* IrRhCu₆ [No. 187]: DFT (LDA) unit-cell volume (Z = 1) 93.29 Å³